Calculated properties

r²SCAN run on Ba3Au4Si4 (C2/m) finished: Ba 5p PDOS per atom integrated over occupied states = 6.0, occupied Ba 5p band center relative to the Fermi level = -13.41 eV, Au 5d PDOS per atom integrated over occupied states = 9.6, occupied Au 5d band center relative to the Fermi level = -4.97 eV, Si 3p PDOS per atom integrated over occupied states = 3.4, occupied Si 3p band center relative to the Fermi level = -2.68 eV
r²SCAN+rVV10 run on NpUCs2S4 (P2/m, no. 10) finished: Cs 5p PDOS per atom integrated over occupied states = 5.9, occupied Cs 5p band center relative to the Fermi level = -10.37 eV, U 6d PDOS per atom integrated over occupied states = 2.1, U 5f PDOS per atom integrated over occupied states = 3.1, occupied U 5f band center relative to the Fermi level = -0.81 eV, Np 6d PDOS per atom integrated over occupied states = 2.0
r²SCAN run on Ba3MgZn (Cmcm) finished: Ba 5p PDOS per atom integrated over occupied states = 6.0, occupied Ba 5p band center relative to the Fermi level = -14.37 eV, Zn 3d PDOS per atom integrated over occupied states = 10, occupied Zn 3d band center relative to the Fermi level = -7.04 eV
r²SCAN run on GaInPd2Ca (P4/nmm, no. 129) finished: Pd 4d PDOS per atom integrated over occupied states = 9.4, occupied Pd 4d band center relative to the Fermi level = -3.33 eV, In 5s PDOS per atom integrated over occupied states = 1.2, occupied In 5s band center relative to the Fermi level = -5.77 eV, In 5p PDOS per atom integrated over occupied states = 2.2, occupied In 5p band center relative to the Fermi level = -3.01 eV
r²SCAN+rVV10 run on SnPbGeBr6 (P4_2nm, no. 102) finished: Pb 6s PDOS per atom integrated over occupied states = 2.0, occupied Pb 6s band center relative to the valence band maximum = -7.39 eV, Pb 6p PDOS per atom integrated over occupied states = 1.4, Sn 5s PDOS per atom integrated over occupied states = 1.9, occupied Sn 5s band center relative to the valence band maximum = -5.33 eV, Sn 5p PDOS per atom integrated over occupied states = 1.4
r²SCAN run on AgPdY (Cmcm, no. 63) finished: Y 4d PDOS per atom integrated over occupied states = 2.0, occupied Y 4d band center relative to the Fermi level = -2.38 eV, Pd 4d PDOS per atom integrated over occupied states = 9.3, occupied Pd 4d band center relative to the Fermi level = -3.19 eV, Ag 4d PDOS per atom integrated over occupied states = 9.8, occupied Ag 4d band center relative to the Fermi level = -5.07 eV
r²SCAN+rVV10 run on Ga2InTe4 (P-42m, no. 111) finished: In 5s PDOS per atom integrated over occupied states = 1.2, occupied In 5s band center relative to the Fermi level = -7.13 eV, In 5p PDOS per atom integrated over occupied states = 1.7, Ga 4s PDOS per atom integrated over occupied states = 1.3, occupied Ga 4s band center relative to the Fermi level = -7.34 eV, Ga 4p PDOS per atom integrated over occupied states = 1.8
r²SCAN+rVV10 run on InBaRbAs2 (C2/m, no. 12) finished: In 5p PDOS per atom integrated over occupied states = 1.8, As 4s PDOS per atom integrated over occupied states = 1.7, occupied As 4s band center relative to the valence band maximum = -9.77 eV, As 4p PDOS per atom integrated over occupied states = 4.3, occupied As 4p band center relative to the valence band maximum = -1.57 eV
r²SCAN+rVV10 run on AgTlSeCl6 (P312, no. 149) finished: Tl 6s PDOS per atom integrated over occupied states = 1.9, occupied Tl 6s band center relative to the valence band maximum = -3.43 eV, Tl 6p PDOS per atom integrated over occupied states = 0.7, Ag 4d PDOS per atom integrated over occupied states = 9.9, occupied Ag 4d band center relative to the valence band maximum = -1.69 eV, Se 4p PDOS per atom integrated over occupied states = 3.0
r²SCAN run on AlSc3O (Cmmm, no. 65) finished: Sc 3d PDOS per atom integrated over occupied states = 1.8, occupied Sc 3d band center relative to the Fermi level = -1.95 eV, Al 3p PDOS per atom integrated over occupied states = 2.7, occupied Al 3p band center relative to the Fermi level = -2.17 eV, O 2p PDOS per atom integrated over occupied states = 4.9, occupied O 2p band center relative to the Fermi level = -7.00 eV
r²SCAN+rVV10 run on C21H12F3NO3 (P-1, no. 2) finished: N 2p PDOS per atom integrated over occupied states = 3.5, occupied N 2p band center relative to the valence band maximum = -4.47 eV, F 2p PDOS per atom integrated over occupied states = 5.1, occupied F 2p band center relative to the valence band maximum = -7.14 eV
r²SCAN run on ZnRb3Cs3F8 (R-3m, no. 166) finished: F 2p PDOS per atom integrated over occupied states = 5.8, occupied F 2p band center relative to the valence band maximum = -1.28 eV